First-principles data

crystal; symmetry; case; method; result
Cu3Te4; C2/m, #12; -; r²SCAN; "E above hull 72 meV atom⁻¹; E_coh 2.97 eV atom⁻¹; DOS at E_F 0.52 per eV per atom; unrenormalized Sommerfeld coefficient γ_0 8.54 mJ/(mol K²); mass density 6.44 g/cm³; formation energy per atom including spin-orbit coupling -0.005 eV atom⁻¹"
CrIr7; Fm-3m; -1.5% biaxial strain in the (111) plane; PBEsol+DMFT; Sommerfeld parameter γ 25.176 mJ/(mol K²)
Sr2Ru2Si2C; C2/m, #12; -; r²SCAN; "E above hull 35 meV atom⁻¹; E_coh 5.29 eV atom⁻¹; DOS at E_F 0.28 per eV per atom; unrenormalized Sommerfeld coefficient γ_0 4.69 mJ/(mol K²); mass density 5.31 g/cm³"
FeCoAl2; P4/mmm, #123; ordered, space group P4/mmm, 33% unlike pairs; PBEsol+DMFT; Sommerfeld parameter γ 13.488 mJ/(mol K²)
Ti2FeCoNi2GaAl; Pmm2; 1 + 1 superlattice; PBEsol+DMFT; Sommerfeld parameter γ 23.104 mJ/(mol K²)
Cu2Te2Se5; C2/m; -; r²SCAN+rVV10; "E above hull 99 meV atom⁻¹; E_coh 2.98 eV atom⁻¹; DOS at E_F 0.19 per eV per atom; unrenormalized Sommerfeld coefficient γ_0 3.96 mJ/(mol K²); mass density 5.68 g/cm³; formation energy per atom including spin-orbit coupling -0.003 eV atom⁻¹"
La3Ni2Si3; Cmcm, #63; -; r²SCAN, harmonic, at constant volume; r²SCAN-calculated harmonic lattice heat capacity C_v at 298 K 186.4 J/(mol K)
Ti2NiAs (0 1 0) surface; P21/m, #11; film thickness 5.4 Å; PBEsol+DMFT; Sommerfeld parameter γ 19.052 mJ/(mol K²)
V4W; R-3m, #166; -; PBEsol+DMFT; Sommerfeld parameter γ 21.995 mJ/(mol K²)
Zr3NbTi2Ge4; Amm2, #38; -; PBEsol+DMFT; Sommerfeld parameter γ 22.82 mJ/(mol K²)
La3Bi2Te; Immm, #71; -; r²SCAN+rVV10; "E above hull 0.0 meV atom⁻¹; E_coh 4.89 eV atom⁻¹; DOS at E_F 0.36 per eV per atom; unrenormalized Sommerfeld coefficient γ_0 5.16 mJ/(mol K²); mass density 7.51 g/cm³; formation energy per atom including spin-orbit coupling -1.498 eV atom⁻¹"
L12 Ni3Pd; Pm-3m; -; r²SCAN; "E above hull 44 meV atom⁻¹; E_coh 4.48 eV atom⁻¹; DOS at E_F 1.24 per eV per atom; unrenormalized Sommerfeld coefficient γ_0 11.68 mJ/(mol K²); mass density 9.99 g/cm³"
V4FeNi5; P4/mmm; -; r²SCAN; "E above hull 41 meV atom⁻¹; E_coh 4.82 eV atom⁻¹; DOS at E_F 0.74 per eV per atom; unrenormalized Sommerfeld coefficient γ_0 17.4 mJ/(mol K²); mass density 7.99 g/cm³"
Nb3CrAl2B2; P3m1, #156; -; PBEsol+DMFT; Sommerfeld parameter γ 11.784 mJ/(mol K²)
Zr2NiPdCu2Al2; P-4m2, #115; -; r²SCAN; "E above hull 20 meV atom⁻¹; E_coh 4.96 eV atom⁻¹; DOS at E_F 0.37 per eV per atom; unrenormalized Sommerfeld coefficient γ_0 7.04 mJ/(mol K²); mass density 7.25 g/cm³"
Ni5SiSe2; I4/mmm; -; PBEsol+DMFT; Sommerfeld parameter γ 11.112 mJ/(mol K²)
Fe3CoB4; Cm, #8; -; PBEsol+DMFT; Sommerfeld parameter γ 42.744 mJ/(mol K²)
Mg8Rh2Au; C2/m, #12; -; r²SCAN; "E above hull 26 meV atom⁻¹; E_coh 2.92 eV atom⁻¹; DOS at E_F 0.33 per eV per atom; unrenormalized Sommerfeld coefficient γ_0 8.6 mJ/(mol K²); mass density 5.00 g/cm³; formation energy per atom including spin-orbit coupling -0.377 eV atom⁻¹"
Hf3NbO; Pm-3m, #221; -; r²SCAN; "E above hull 87 meV atom⁻¹; E_coh 6.76 eV atom⁻¹; DOS at E_F 0.48 per eV per atom; unrenormalized Sommerfeld coefficient γ_0 5.70 mJ/(mol K²); mass density 12.21 g/cm³; formation energy per atom including spin-orbit coupling -1.085 eV atom⁻¹"
Nb2Pt; I4/mcm, #140; -; PBEsol+DMFT; Sommerfeld parameter γ 7.527 mJ/(mol K²)
V2Mo; I4/mmm; -; r²SCAN; "E above hull 12 meV atom⁻¹; E_coh 5.08 eV atom⁻¹; DOS at E_F 1.21 per eV per atom; unrenormalized Sommerfeld coefficient γ_0 8.58 mJ/(mol K²); mass density 7.85 g/cm³"
AgIn2; Cmmm; -; r²SCAN; "E above hull 34 meV atom⁻¹; E_coh 2.59 eV atom⁻¹; DOS at E_F 0.35 per eV per atom; unrenormalized Sommerfeld coefficient γ_0 2.49 mJ/(mol K²); mass density 8.31 g/cm³"
YMg9Cu2; I41/amd, #141; -; r²SCAN; "E above hull 54 meV atom⁻¹; E_coh 2.31 eV atom⁻¹; DOS at E_F 0.36 per eV per atom; unrenormalized Sommerfeld coefficient γ_0 10.2 mJ/(mol K²); mass density 2.87 g/cm³"
Ag3FeO4; I-42m, #121; -; r²SCAN+U; "E above hull 211 meV atom⁻¹; DOS at E_F 0.49 per eV per atom; unrenormalized Sommerfeld coefficient γ_0 9.20 mJ/(mol K²); mass density 6.27 g/cm³"